compound, space group, theory, calculated band gap E_g [eV]
La2Ag5Cd5, No. 47, DFT-r2SCAN, 0.0